Computed values

We ran r2SCAN meta-GGA on Pt2Au [P63mc, hexagonal] and found that its unit cell volume is 95.94 Å³, its number of formula units Z is 2 and its volume per atom is 15.99 Å³. We ran r2SCAN meta-GGA on Na3InV2O8 [C2/m] and found that its unit cell volume (28 atoms) is 370.2 Å³. We ran MACE-MPA-0 (machine-learned potential) on Sc3Ni4Zn2 [C2/m, monoclinic] and found that its unit cell volume (18 atoms) is 270.8 Å³. We ran r2SCAN meta-GGA on Zn2HfO4 [Pbca, orthorhombic] and found that its conventional cell volume is 317.2 Å³ and its number of atoms in the cell is 28. When ScInGa2O6 [R3, rhombohedral] is calculated with DFT (PBEsol), the volume of the conventional unit cell (hexagonal axes) is 325.4 Å³ and the number of atoms in the cell is 30. We ran r2SCAN meta-GGA on NbMoAs2 [Imm2] and found that its unit-cell volume is 134.7 Å³ and its number of formula units Z is 2. When NbW2Ge3Si3 [I4mm, tetragonal] is calculated with DFT (PBEsol), the cell volume V (18 atoms) is 259.8 Å³ and the volume per atom is 14.43 Å³. We ran r2SCAN meta-GGA on Rb2HgSnTe4 [I-42m] and found that its unit-cell volume (Z = 2) is 598.4 Å³ and its volume per atom is 37.40 Å³. We ran r2SCAN meta-GGA on RuRh2Pt [I-4m2, tetragonal] and found that its unit-cell volume (Z = 2) is 112.2 Å³ and its volume per atom is 14.02 Å³. We ran MACE-MPA-0 (machine-learned potential) on NiBi2SnO6 [R3, rhombohedral] and found that its volume of the unit cell (hexagonal axes) is 405.6 Å³, its number of atoms in the cell is 30 and its volume per atom is 13.52 Å³. We ran r2SCAN meta-GGA on NaCdIr2O6 [C2/m, monoclinic] and found that its unit cell volume (Z = 2) is 287.0 Å³. When Te-I is calculated with PBEsol+D3, the unit cell volume is 92.69 Å³, the number of atoms in the cell is 3 and the volume per atom is 30.90 Å³. We ran DFT-LDA on In3SbTe2 [P-3m1, trigonal] and found that its unit cell volume (6 atoms) is 167.9 Å³. We ran PET-OMat-S (machine-learned potential) on CdGe4Se2Te3 [I4mm] and found that its cell volume (Z = 2) is 537.0 Å³. When AgCoVF6 [Cmm2, orthorhombic] is calculated with PBE+U, the conventional cell volume (36 atoms) is 498.6 Å³ and the volume per atom is 13.85 Å³. We ran r2SCAN meta-GGA on Pd2AgZn [P4/mmm] and found that its unit cell volume is 59.93 Å³ and its number of atoms in the cell is 4. We ran MACE-MPA-0 (machine-learned potential) on PtGeSeTe [R3m, rhombohedral] and found that its cell volume V (hexagonal axes, Z = 3) is 268.2 Å³. When Cr2SeTe [P-6m2] is calculated with MACE-MPA-0 (machine-learned potential), the cell volume V (4 atoms) is 85.39 Å³. We ran SevenNet-0 (machine-learned potential) on MgZrNi2 [Amm2, orthorhombic] and found that its volume of the unit cell is 129.8 Å³, its number of formula units Z is 2 and its volume per atom is 16.23 Å³. When CaAuLi [Imm2] is calculated with DFT (PBEsol), the unit cell volume (Z = 4) is 255.6 Å³ and the volume per atom is 21.30 Å³. We ran r2SCAN meta-GGA on USb2 [P4/nmm, tetragonal] (remark: not the ground state) and found that its unit cell volume is 167.8 Å³ and its number of atoms in the cell is 6. When ScMo2Si2 [P4/mbm, tetragonal] is calculated with r²SCAN+SOC, the conventional cell volume (Z = 2) is 152.5 Å³. We ran r²SCAN+rVV10 on TaTe2 [R3m, rhombohedral] and found that its conventional cell volume (hexagonal axes, Z = 3) is 248.2 Å³ and its volume per atom is 27.58 Å³. When NiPtIr6 [P4/nmm, tetragonal] is calculated with SevenNet-0 (machine-learned potential), the conventional cell volume (16 atoms) is 228.8 Å³.